Calculated properties

r2SCAN+DMFT at 600 K predicts that cubic VBaO<sub>3</sub> (double counting: following, bands: r2scan, kelvin: 600) has a minimum of the magnetic-ion character at the VBM and at the CBM (DMFT, 0 if gapless or if the gap is set by a wide band) of 0.00 %.
r2SCAN meta-GGA gives rhombohedral GaNb<sub>2</sub>C (R-3m) an electronic density of states at the Fermi level N(E<sub>F</sub>) of 0.44 per eV per atom.